(111)-oriented Cu6YO8 surface (Fm-3m) by r2SCAN => H adsorption energy (r2SCAN) -1.59 eV, r²SCAN adsorption energy of CH3 -0.17 eV, atomic hydrogen adsorption energy minus CH3 adsorption energy from the r²SCAN meta-GGA -1.42 eV
(001)-oriented CdNi5B4 surface (C2/m), slab: large by r2SCAN => H adsorption energy (r2SCAN) -0.30 eV, r²SCAN adsorption energy of CH3 0.79 eV, atomic hydrogen adsorption energy minus CH3 adsorption energy from the r²SCAN meta-GGA -1.09 eV